crystal & symmetry & theory & result \\
\hline
LaNi$_4$In & Cmmm & PET-OMat-S (machine-learned potential) & unit cell volume (12 atoms) 193.1 Å³ \\
famatinite Cu3SbS4 & I-42m & optB88-vdW & cell volume V 328.9 Å³; number of formula units Z 2 \\
β-Mg$_2$Si & - & GGA-PBEsol & unit cell volume (12 atoms) 252.7 Å³; volume per atom 21.06 Å³ \\
YCuAs & P6$_3$/mmc & r2SCAN+rVV10 & unit cell volume 112.4 Å³; number of atoms in the cell 6 \\
PtCu$_3$ & R-3m & HSE12s & unit cell volume (hexagonal axes, Z = 3) 157.0 Å³; volume per atom 13.08 Å³ \\
Ta48MnSi15 & P1 & r2SCAN meta-GGA & volume of the unit cell 1074 Å³; number of formula units Z 1; volume per atom 16.78 Å³ \\
CdScBi & P4/nmm & BEEF-vdW & volume of the unit cell (Z = 2) 166.3 Å³ \\
Zr$_3$SSe$_5$ & P3m1 & PET-OMAD-S+D3(BJ) (machine-learned potential) & unit cell volume 199.8 Å³; number of atoms in the cell 9 \\
Al2WMo & Fm-3m & OFR2 & unit cell volume 238.6 Å³; number of formula units Z 4 \\
Nb$_3$HfSi$_2$Sn$_2$ & P-6m2 & HSE06 hybrid DFT & volume of the unit cell (16 atoms) 310.7 Å³; volume per atom 19.42 Å³ \\
B$_2$PAs & P3m1 & PET-OMat-S (machine-learned potential) & cell volume (4 atoms) 51.49 Å³ \\
Zn3SiO & Imma & r2SCAN meta-GGA & volume of the unit cell (Z = 4) 291.6 Å³ \\
Sn$_4$Si$_3$C & P3m1 & GGA-PBEsol & conventional cell volume 193.4 Å³; number of formula units Z 1; volume per atom 24.18 Å³ \\
Ta$_3$P & P4$_2$/n & r2SCAN meta-GGA & unit cell volume 519.4 Å³; number of atoms in the cell 32; volume per atom 16.23 Å³ \\
BaIr & R-3m & OFR2 & unit cell volume (hexagonal axes) 437.7 Å³; number of atoms in the cell 12 \\
Ru3Co5Si8 & Cm & MACE-MPA-0 (machine-learned potential) & cell volume V (32 atoms) 399.8 Å³ \\
Y$_2$Cr$_2$O$_7$ & Fd-3m & r2SCAN meta-GGA & unit cell volume (88 atoms) 978.6 Å³ \\
Cs$_5$PaSe$_5$ & C2 & r2SCAN+rVV10 & volume of the conventional unit cell (Z = 2) 929.9 Å³ \\
Ca2Pd4As3Sb & P-4m2 & N12 & conventional cell volume (10 atoms) 191.9 Å³; volume per atom 19.19 Å³ \\
BP$_3$N$_6$ & P2$_1$ & r2SCAN meta-GGA & conventional cell volume (Z = 2) 180.2 Å³ \\
RuRhCo$_6$ & Pmm2 & MACE-MPA-0 (machine-learned potential) & cell volume 95.21 Å³; number of atoms in the cell 8 \\
PbCd$_3$S$_4$ & R3m & GGA-PBEsol & volume of the unit cell (hexagonal axes, Z = 3) 646.0 Å³; volume per atom 26.92 Å³ \\
CsTaTe3 & P63/mmc & r2SCAN meta-GGA & conventional cell volume 373.7 Å³; number of formula units Z 2 \\
Cd$_2$AsCl & P3m1 & GGA-PBE & unit cell volume (4 atoms) 124.5 Å³; volume per atom 31.13 Å³ \\